DFT results

InPS4 (P-1, no. 2); r2SCAN+rVV10 shifted to the HSE06 gap; refractive index at 589 nm (at 45° from c): 2.31; refractive index at 589 nm (at 44° from b): 2.56; refractive index at 589 nm (at 7° from a): 2.68